At the GGA-PBE level, Cd₂SSe₂Sn in I4mm (at the lattice parameters of Pb₂SnSSe₂) shows a mean density of states in a window of roughly ±0.2 eV centred on EF of 0.181 states/eV per atom. At the revTPSS level, Mn₂SeTe in P2/m (remark: doubtful: it includes the strain energy of another functional's geometry) shows a formation enthalpy of -0.24 eV per atom.